Ag2 Au1 F6 Ga1 in C2/m / r²SCAN / electron Fröhlich coupling constant: 2.96 / e⁻ polaron binding energy: 102 meV / effective mass of the electron polaron: 1.9 m0 / Fröhlich coupling constant α for holes: 5.31 / binding energy of the hole polaron: 192 meV / mean polar LO phonon energy: 34 meV
ordered Cd0.5Zn0.5S in Pmc21 / r²SCAN / electron Fröhlich coupling constant: 0.565 / e⁻ polaron binding energy: 22 meV / effective mass of the electron polaron: 0.20 m0 / Fröhlich coupling constant α for holes: 1.22 / binding energy of the hole polaron: 48 meV / mean polar LO phonon energy: 38 meV
Cd1 Ga1 S1 Sb1 in R3m / r2SCAN+rVV10 and r2SCAN / electron Fröhlich coupling constant: 0.185 / e⁻ polaron binding energy: 5.9 meV / effective mass of the electron polaron: 0.11 m0 / Fröhlich coupling constant α for holes: 0.335 / binding energy of the hole polaron: 11 meV / polaronic hole mass: 0.39 m0
Bi1 Ca1 Se4 Y1 in P2/m / r2SCAN+rVV10 and r2SCAN / electron Fröhlich coupling constant: 1.54 / e⁻ polaron binding energy: 38 meV / effective mass of the electron polaron: 0.69 m0 / Fröhlich coupling constant α for holes: 1.42 / binding energy of the hole polaron: 34 meV / polaronic hole mass: 0.57 m0